Task: estimate the r2SCAN+rVV10 result for a self-trapped hole (STH) in AgMgGaSe₃ [Cm] (remark: no self-trapped carrier was found).
Answer: trapping energy E_trap 0.00 eV

Q: What does r2SCAN give for a self-trapped hole (STH) in CdGa₄P₄S [R3m] (remark: no self-trapped carrier was found)?
A: The trapping energy E_trap is 0.00 eV.

Q: What does r2SCAN+rVV10 give for a self-trapped hole (STH) in rubidium tetrabromoaurate [P2₁/c]?
A: The trapping energy E_trap is 0.26 eV, the height of the level above the top of the valence band is 0.88 eV, the structural distortion energy ΔE_dist is 0.62 eV and the hopping barrier is 0.07 eV.

Q: What does r2SCAN give for a self-trapped electron in NaCdAs [Pnma] (remark: no self-trapped carrier was found)?
A: The trapping energy E_trap is 0.00 eV.

Q: What does r2SCAN give for a self-trapped electron in SrB2S4 [P21/c]?
A: The trapping energy E_trap is 0.72 eV, the level depth from the CBM (E_CBM − E) is 2.08 eV and the structural distortion energy ΔE_dist is 1.36 eV.